DFT results

Zn5O2(PO4)2 (P21/c) by r2SCAN → magnetic moment 0.00 μB per formula unit
CaRu2H6 (Pnma) by r2SCAN → magnetic moment 0.00 μB per formula unit
Fe2Co3 (R-3m) by PBEsol (remark: not the ground state) → magnetic moment 8.51 μB per formula unit
NaTi₂Se₃ (P3̄m1) by r2SCAN → magnetic moment 0.00 μB per formula unit
Li₃AgO₂ (Ibam) by r2SCANh → magnetic moment 0.00 μB per formula unit
Sn₂Sb (R3̄m) by rev-vdW-DF2 → magnetic moment 0.00 μB per formula unit
Au₂V₂O₇ (C2/c) by r2SCAN+U → magnetic moment 0.00 μB per formula unit
dipotassium monoxide (C2/m) by r2SCAN → magnetic moment 0.00 μB per formula unit
ZnBe₄S₅ (Cm) by r2SCAN → magnetic moment 0.00 μB per formula unit
Cu3PdO4 (Pmmm) by r2SCAN+U → magnetic moment 0.00 μB per formula unit
Y₅Ge₃ (P6₃/mcm) by r2SCAN → magnetic moment 0.00 μB per formula unit
MoRu₂Zn (Fm3̄m) by r2SCAN → magnetic moment 0.00 μB per formula unit
Mn₂CoNi (Pmmm) by AM05 → magnetic moment 0.00 μB per formula unit
Rh₂InGe (Pmmn) by PBEsol → magnetic moment 0.00 μB per formula unit
Ag₂RuCl₆ (P1̄) by r2SCAN+rVV10 → magnetic moment 0.00 μB per formula unit
Mn₄Al₃ (C2/m) by r2SCAN → magnetic moment 0.00 μB per formula unit
Ba₃Zr₃O₆N₂ (C2/m) by r2SCAN+rVV10 → magnetic moment 0.00 μB per formula unit
PtNi₂Zn (I4̄m2) by PBEsol+SOC → magnetic moment 0.95 μB per formula unit
Sc₂Te₂S (Ibca) by r2SCAN+rVV10 → magnetic moment 0.00 μB per formula unit
SmAg₃Se₃ (R3̄) by r2SCAN (remark: 4f moments left out) → magnetic moment 0.00 μB per formula unit
HfVSe4 (C2/m) by PBEsol → magnetic moment 1.13 μB per formula unit
Mn₆N (C2/m) by r2SCAN → magnetic moment 0.00 μB per formula unit
B17PN18 (P3m1) by HSE06+D3 → magnetic moment 0.00 μB per formula unit
MgCN2 (R-3m) by HSE06 → magnetic moment 0.00 μB per formula unit
Hf5Ge2N4 (P-6m2) by r2SCAN → magnetic moment 0.00 μB per formula unit
Ag₂BiO₃ (Pnn2) by HSE06 → magnetic moment 0.00 μB per formula unit
ScSi2O6 (P21/m) by r2SCAN (remark: the magnetic order is undecided) → magnetic moment 0.50 μB per formula unit
Mg₃UN₄ (Cmmm) by r2SCAN → magnetic moment 0.00 μB per formula unit
CsRbCoF₄ (Pnma) by r2SCAN (remark: another spin order may be lower) → magnetic moment 3.00 μB per formula unit
LaPuNIBr₂ (C2/m) by r2SCAN+rVV10 → magnetic moment 0.00 μB per formula unit
Mn₂Ge₂Se₃Te (Pm) by SCAN (remark: another spin order may be lower) → magnetic moment 9.93 μB per formula unit
C₄H₂₄Cl₂N₈NiO₈Se₄ (P1̄) by MGGAC (remark: another spin order may be lower) → magnetic moment 1.99 μB per formula unit